Simulation summary

- Cu₃Ga₂Zn (space group P4/mmm), lattice parameters set to Ir₃ZnGa₂ values: DFT-PBEsol (remark: without LO-TO splitting) highest zone-center phonon frequency 172 cm-1
- AgAsSe₄Zn (space group I4̄): PBEsol+U computed smallest direct gap 0.782 eV
- P-6m2 InSe(0001) on Pm-3m BaZrO3(100): r²SCAN+rVV10 work of separation 0.35 J/m², shortest distance across 3.22 Å, interface dipole -0.10 eV
- Cu₁₆MgO₂₄Sr₇ (space group C2): r²SCAN+U largest atomic moment 0.59 μB, magnetisation 0.00 T
- InCu2Sb (space group R-3m): DFT-HSE06 (remark: doubtful: it relaxed to a cell whose proportions differ from the given one's by over 8%) formation energy 0.13 eV/atom
- orthorhombic lead hafnate (space group Pbam): r²SCAN+D4 bulk modulus 139 GPa; vs expt.: bulk modulus 142 GPa (orthorhombic perovskite)
- Nb₂Ru₃Sn (space group Cmmm): DFT-r2SCAN electrons per atom (filled shells, Sn 5p) 2.7, band centre from the Fermi level (filled shells, Sn 5p) -4.62 eV
- B₂W₃ (space group P4/mbm), gallium dopant on a boron site (Ga_{B}), on 1 of 12 sublattice sites: DFT-r2SCAN substitution energy 2.45 eV
- Be₂CdSe₃ (space group Fdd2), selenium monovacancy (V_{Se}), 16b position, fractional coordinates 0.0, 0.26, 0.14: r²SCAN with HSE06 band edges (remark: further charges may be stable) zero phonon line (electron capture at charge +2) 1.88 eV, relaxation energy (electron capture at charge +2) 1.01 eV, mean phonon energy (electron capture at charge +2) 16 meV, lower bound on the Huang Rhys factor (electron capture at charge +2) 62.9, classical barrier to nonradiative capture (electron capture at charge +2) 0.18 eV, emission peak if radiative (electron capture at charge +2) 0.86 eV
- Hg₃SSe₂ (space group Cc): r²SCAN+rVV10 shear modulus 12.7 GPa, Young's modulus 35.3 GPa, Poisson ratio 0.39, density 7.88 g/cm³, hydrostatic bulk modulus 55.8 GPa, universal anisotropy index 1.7
- BeNH (beryllium imide) (space group Pmn2₁): r²SCAN+rVV10 net magnetic moment 0.00 μB/atom
- BrCl₂Cs₂IPb (space group I4mm): DFT-r2SCAN r2SCAN gap without the coupling 2.83 eV
- CdAs₂ (cadmium diarsenide) (space group P4₁2₁2), absolute temperature 600 K: r²SCAN+rVV10 lattice thermal conductivity 1.8 W/(m K), isotopically pure lattice thermal conductivity 1.8 W/(m K), lattice thermal conductivity in 100 nm grains 1.1 W/(m K), lattice thermal diffusivity 1.2 mm²/s, isochoric heat capacity 1.51 MJ/(m³ K), heat capacity weighted anharmonic linewidth percent of frequency 3.4
- film of tungsten carbide (101̄0) [P6̄m2] on platinum dioxide (110) [Pnnm]: r²SCAN+rVV10 shortest distance across 1.37 Å, interface dipole -1.89 eV
- Au₅BrF₃₆RuSb₅ (space group P1̄): r²SCAN+rVV10 density 5.68 g/cm³, cohesive energy 3.43 eV/atom
- Ir₂Si₃Y₃ (space group Cmcm): DFT-r2SCAN volume 19.0 Å³/atom
- Zr3PdAl3Si2 (space group P-62m): DFT-r2SCAN resistivity from phonons at 300 K (in the basal plane) 116.8 μΩ cm, resistivity from phonons at 300 K (along c) 152.4 μΩ cm, electron-phonon coupling constant λ 1.063, electrons' mean free path at 300 K 2.094 nm
- P-6m2 TaN(10-10) on P42/mnm MgF2(100): r²SCAN+rVV10 shortest distance across 2.19 Å, interface dipole -0.62 eV
- alpha-quartz silicon dioxide (space group P3₂21), pair made of a tin dopant on a silicon site and a carbon dopant on a silicon site (Sn_{Si}–C_{Si}): DFT-r2SCAN (remark: the host may rearrange around C_Si–Sn_Si(-1)) transition level above valence band (0/-1) 4.82 eV
- Sb₂ScZr (space group I4₁/amd): r²SCAN+rVV10 mean Bader basin volume (Sc) 12.1 Å³, mean Bader basin volume (Zr) 16.3 Å³, mean Bader basin volume (Sb) 35.4 Å³
- V4W2C3As3 (space group C2/c): DFT-r2SCAN formation energy -0.39 eV/atom
- Ga₂In₄Sr₃ (space group C2/m): DFT-r2SCAN electrons per atom (filled shells, In 5s) 1.2, band centre from the Fermi level (filled shells, In 5s) -5.83 eV, electrons per atom (filled shells, In 5p) 2.5, band centre from the Fermi level (filled shells, In 5p) -2.27 eV, electrons per atom (filled shells, Ga 4s) 1.2, band centre from the Fermi level (filled shells, Ga 4s) -6.45 eV
- C₁₀H₈N₂ (space group P2₁/c), under 1.5 GPa: DFT (LDA) (remark: doubtful) hole mass (harmonic mean over directions) 3.267 m_e
- MoO₃ (molybdenum(VI) oxide) (space group Pc): DFT-r2SCAN mean on site force constant (Mo) 729 N/m, mean on site force constant (O) 266 N/m
- In3AlP3As (space group Cm), +1.2% biaxial strain in the (010) plane: CHGNet 0.3.0+D3(BJ) (machine-learned potential) volume 24.5 Å³/atom
- Co₅MgY₁₂ (space group Immm): DFT-r2SCAN volume 25.3 Å³/atom
- melt-quenched amorphous Te-S-As (27 at.% S and 20 at.% As, balance Te): r²SCAN+rVV10 (remark: a learned potential made the glass) density 4.80 g/cm³
- Sb_Ge substitutional impurity at the TiGe₂(010)∥Ge(001) interface, sheet concentration of 1.24×10¹⁴ atoms/cm²: DFT-r2SCAN (remark: the Fermi level reaches a band edge; an idealized interface; this method failed its lab check) shift of the electron barrier (doped less clean) -0.05 eV
- Zr3Sc2Zn (space group P4/mmm): DFT-r2SCAN density 5.402 g/cm³, mean distance to the nearest neighbour 3.056 Å, lattice constant a 3.192 Å, lattice constant c 12.94 Å, mean distance from the Sc site to its 12 nearest neighbours 3.217 Å
- Te (space group R-3), Te vacancy, in the growth that favours it most: r²SCAN+rVV10 with HSE06 band edges formation energy with Fermi level at valence band top (charge 0) 0.82 eV, formation energy with Fermi level at valence band top (charge -2) 1.48 eV
- LaO₂SeY (space group P2₁/m), absolute temperature 600 K: DFT-r2SCAN median free path (heat carriers) 12 nm, median speed (heat carriers) 2.5 km/s, median lifetime (heat carriers) 4.6 ps
- half-Heusler AlGeLi: DFT-r2SCAN energy above hull 0.0 meV/atom, cohesive energy 3.37 eV/atom, density 3.33 g/cm³